First-principles data

formula & space group & method & result \\
\hline
rhombohedral Mg$_{2}$Cd$_{3}$SSe$_{4}$ & R3m & DFT (PBEsol) & conventional cell volume (hexagonal axes) 797.8 Å³; number of formula units Z 3 \\
SnGe2S3 & P3m1 & DFT (r2SCAN) & volume of the conventional unit cell (Z = 1) 162.1 Å³ \\
orthorhombic YTiCu$_{2}$Pd$_{4}$ & Pmm2 & hybrid DFT (HSE06) & volume of the conventional unit cell 125.3 Å³; number of atoms in the cell 8 \\
orthorhombic CoNiSi$_{2}$ & Pmn2$_{1}$ & DFT (PBE) & unit cell volume 95.70 Å³; number of atoms in the cell 8 \\
tetragonal BaPdAl & P4/nmm & r2SCAN+rVV10 & unit cell volume 163.8 Å³; number of formula units Z 2 \\
HfW2TiO8 & P2/m & DFT (PBEsol) & conventional cell volume (12 atoms) 135.7 Å³ \\
infinite-layer CaCuO$_{2}$ & - & hybrid DFT (HSE06) & unit cell volume (4 atoms) 46.85 Å³ \\
ScSb3Se4S2 & Pm & rVV10 & conventional cell volume 266.0 Å³; number of atoms in the cell 10 \\